First-principles data

According to vdW-DF2, LaPd4AlIn (I-4m2) has a volume of the conventional unit cell of 286.6 Å³ and a number of formula units Z of 2.
According to rVV10, 3R-NbS$_{2}$ has a volume of the conventional unit cell (hexagonal axes, Z = 3) of 180.1 Å³.
According to r²SCAN, In$_{2}$AlGaN$_{3}$Sb (No. 8) has a volume of the unit cell (16 atoms) of 292.6 Å³.
At the EAM (force field) level, CoPt3Cu3Ni (C2) shows a unit cell volume of 196.0 Å³ and a number of formula units Z of 2.
According to r2SCAN+D3(BJ), C$_{6}$H$_{4}$BClF$_{3}$PO$_{2}$ (No. 15) has a conventional cell volume of 1910 Å³ and a number of formula units Z of 8.
At the GGA-PBEsol level, TiFe2In (P4/mmm) shows a volume of the conventional unit cell (4 atoms) of 53.97 Å³.
According to GGA-PBEsol, hexagonal delafossite ScCuO$_{2}$ has a cell volume (Z = 2) of 100.2 Å³.
According to PET-OMAD-S (machine-learned potential), MgZnGa (No. 216) has a unit cell volume (Z = 4) of 224.6 Å³.
At the HSE level, AgCuS (No. 62) (remark: doubtful) shows a volume of the conventional unit cell (12 atoms) of 230.7 Å³.
At the GGA-PBEsol level, Na$_{2}$TaVS$_{4}$ (No. 187) shows a unit-cell volume (8 atoms) of 133.6 Å³.
At the HSE level, LaPdMnGe$_{2}$ (No. 119) shows a volume of the unit cell of 197.4 Å³, a number of formula units Z of 2 and a volume per atom of 19.74 Å³.
At the HSE06+D3 level, HfTiS4 (P-1) shows a unit cell volume (6 atoms) of 126.2 Å³.
According to r2SCAN+U, Cs$_{2}$ZnNiO$_{4}$ (No. 82) has a unit cell volume of 288.5 Å³, a number of atoms in the cell of 16 and a volume per atom of 18.03 Å³.
At the GGA-PBE level, TiO$_{2}$-II shows a cell volume V (12 atoms) of 126.0 Å³.
At the PET-MAD-S 1.6+D3(BJ) (machine-learned potential) level, TiSi$_{2}$C$_{3}$ (No. 156) shows a unit cell volume (Z = 1) of 66.59 Å³.
According to DFT-LDA, Sc$_{2}$AlF$_{9}$ (No. 164) has a unit cell volume (Z = 1) of 169.6 Å³ and a volume per atom of 14.13 Å³.